Simulation summary

r2SCAN gives TlRu2Y3 (P4/mmm, #123) an intraband plasma frequency of 5.20 eV, a √⟨v_F²⟩ of 6.79 ×10⁵ m/s, a resistivity–mean free path product (ρλ) of 12.9 ×10⁻¹⁶ Ω m², a smallest principal plasma frequency of 5.13 eV, a maximum plasma frequency of 5.32 eV and a resistivity scaling figure of merit ρλ for the best axis of 12.6 ×10⁻¹⁶ Ω m².
r2SCAN+rVV10 predicts that BiPdSr (I41md, #109) has a mean Bader effective charge QB of Sr of 1.43 e, a mean Bader effective charge QB of Pd of -0.82 e and a mean Bader effective charge QB of Bi of -0.61 e.
r2SCAN gives Bi2RuNiZr2 (I-42d, #122) (remark: signs depend on the cell's orientation) an electro-optical coefficient r41 of -0.54 pm/V and an electro-optical coefficient r63 of -0.17 pm/V.
HSE06+SOC predicts that conduction-band electrons in PtSr8Si2O14 (C2, #5) has a max. power factor/τ (T = 300 K) of 10 ×10¹⁰ W/(m K² s), a max. power factor/τ (T = 600 K) of 12 ×10¹⁰ W/(m K² s) and a max. power factor/τ (T = 900 K) of 11 ×10¹⁰ W/(m K² s).
r2SCAN+SOC predicts that C12H20N6O8S2Zn (C2/m, #12) has a SOC-induced valence-band spin splitting of 0.00 meV, a spin-splitting parameter α of the valence band of 0.00 eV Å, a conduction-electron spin splitting of 0.00 meV and a spin-splitting coefficient αCB of 0.00 eV Å.
r2SCAN gives Mg3RhIn (Cmcm) an EFG tensor eigenvalue Vzz for Rh of 1.64 ×10²¹ V/m², a Rh quadrupolar asymmetry parameter ηQ of 0.25, an EFG tensor eigenvalue Vzz for In of -23.1 ×10²¹ V/m², an In quadrupolar asymmetry parameter ηQ of 0.25, an unsigned quadrupole coupling constant (QCC) of In of 431 MHz and a highest zero-field quadrupole resonance frequency of the In nuclei of 71.5 MHz.
r2SCAN predicts that olivine-type LuLiSiO4 has a minimum Si–O interatomic distance of 1.61 angstrom, a minimum Li–O interatomic distance of 2.15 angstrom and a minimum Lu–O interatomic distance of 2.17 angstrom.
r2SCAN+rVV10 gives Cs2CeCl8 (C2/m) an EFG tensor eigenvalue Vzz for Cs of -3.50 ×10²¹ V/m², a Cs quadrupolar asymmetry parameter ηQ of 0.83, an unsigned quadrupole coupling constant (QCC) of Cs of 0.291 MHz, a highest zero-field quadrupole resonance frequency of the Cs nuclei of 0.058 MHz, an EFG tensor eigenvalue Vzz for Ce of 7.79 ×10²¹ V/m² and a Ce quadrupolar asymmetry parameter ηQ of 0.21.